## Li5NiO4 [Aea2]
r2SCAN+U results
volumetric mass density: 2.79 g/cm3
energy relative to competing phases: 56 meV atom⁻¹

## CaAgInF₆ [P4₂nm]
DFT (r2SCAN) results
volumetric mass density: 4.39 g/cm3

## IrAsS₃ [Pnma]
DFT (r2SCAN) results
volumetric mass density: 5.38 g/cm3
energy relative to competing phases: 5 meV atom⁻¹
cohesive energy of the solid: 4.19 eV/atom

## melt-quenched amorphous Ge₀.₂₃Te₀.₃Se₀.₄₇
r2SCAN+rVV10 results
remark: a learned potential made the glass
gravimetric density: 4.674 g/cm3
Young's modulus of elasticity: 15.781 GPa
average number of nearest neighbors per atom: 2.483
bond length (mean): 2.487 angstrom
energy of formation from the elements: -0.090 eV/atom

## Nb2WAl [P4/mmm]
DFT (r2SCAN) results
volumetric mass density: 9.754 g/cm3
mean nearest-neighbour distance: 2.798 angstrom
unit-cell edge length a: 3.336 angstrom
lattice parameter c: 6.068 angstrom
average bond length from Nb to its 14 closest atoms: 2.989 angstrom

## CuScGaPN₄ [I4̄]
DFT (r2SCAN) results
volumetric mass density: 4.94 g/cm3
energy relative to competing phases: 137 meV atom⁻¹
cohesive energy of the solid: 4.98 eV/atom

## AgVF₆ [P2₁/m], no spin
DFT (r2SCAN) results
volumetric mass density: 3.93 g/cm3
cohesive energy of the solid: 4.15 eV/atom

## AgMnSn₆O₁₆ [Pmmm]
DFT (r2SCAN) results
volumetric mass density: 6.66 g/cm3
energy relative to competing phases: 102 meV atom⁻¹
cohesive energy of the solid: 4.53 eV/atom
DOS at the Fermi level: 0.11 per eV per atom

## NaNb₆Te₈ [P3̄]
r2SCAN+rVV10 results
volumetric mass density: 7.30 g/cm3
energy relative to competing phases: 9 meV atom⁻¹
cohesive energy of the solid: 4.72 eV/atom
DOS at the Fermi level: 0.22 per eV per atom

## hexagonal perovskite Ba₅Nb₄O₁₅, no spin
DFT (r2SCAN) results
volumetric mass density: 6.24 g/cm3
cohesive energy of the solid: 6.48 eV/atom

## CuNi₄O₅ [C2/m]
r2SCAN+U results
volumetric mass density: 6.82 g/cm3
energy relative to competing phases: 39 meV atom⁻¹

## amorphous Al94Te6 oxide
r2SCAN+rVV10 results
remark: a learned potential made the glass
gravimetric density: 3.442 g/cm3
Young's modulus of elasticity: 157.813 GPa
average cation CN: 4.588
bond length (mean): 1.823 angstrom
energy of formation from the elements: -3.073 eV/atom

## Y₄AsSe₃ [P4/mmm]
DFT (r2SCAN) results
volumetric mass density: 5.75 g/cm3
energy relative to competing phases: 13 meV atom⁻¹
cohesive energy of the solid: 5.36 eV/atom
DOS at the Fermi level: 0.43 per eV per atom

## Y₂MoO₆ [C2]
r2SCAN+U results
volumetric mass density: 5.25 g/cm3
energy relative to competing phases: 49 meV atom⁻¹

## Fe5CoAl3Si3 [Imm2]
DFT (r2SCAN) results
volumetric mass density: 6.540 g/cm3
mean nearest-neighbour distance: 2.388 angstrom
unit-cell edge length a: 3.920 angstrom
unit-cell edge length b: 11.76 angstrom
lattice parameter c: 5.548 angstrom
average bond length from Co to its 8 closest atoms: 2.418 angstrom

## CaCu₃Pt₄O₁₂ [Im3̄]
DFT (r2SCAN) results
volumetric mass density: 9.46 g/cm3

## Zr3Ti2Mn3 [P6/mmm]
DFT (r2SCAN) results
volumetric mass density: 6.23 g/cm3
energy relative to competing phases: 16 meV atom⁻¹
cohesive energy of the solid: 4.60 eV/atom
DOS at the Fermi level: 0.86 per eV per atom

## La3BiO6 [Ia-3]
DFT (r2SCAN) results
volumetric mass density: 6.62 g/cm3
energy relative to competing phases: 51 meV atom⁻¹
cohesive energy of the solid: 6.17 eV/atom

## Fe₂F₅ [P1̄]
r2SCAN+U results
volumetric mass density: 3.34 g/cm3
energy relative to competing phases: 68 meV atom⁻¹

## Co3Al2 [I4/mmm]
DFT-PBEsol results
volumetric mass density: 6.82 g/cm3
energy relative to competing phases: 81 meV atom⁻¹
DOS at the Fermi level: 0.78 per eV per atom

## Mn2Zn3Sb4 [Cmce]
r2SCAN+rVV10 results
volumetric mass density: 7.08 g/cm3
energy relative to competing phases: 59 meV atom⁻¹
cohesive energy of the solid: 2.65 eV/atom
DOS at the Fermi level: 0.33 per eV per atom

## LaV3O6 [Cmcm]
r2SCAN+U results
volumetric mass density: 5.00 g/cm3
energy relative to competing phases: 57 meV atom⁻¹

## PbMnZrO₅ [R3̄]
r2SCAN+U+rVV10 results
volumetric mass density: 7.36 g/cm3
energy relative to competing phases: 54 meV atom⁻¹

## GeSi₂As₃ [C2/m]
r2SCAN+D4 results
volumetric mass density: 4.20 g/cm3
energy relative to competing phases: -1 meV atom⁻¹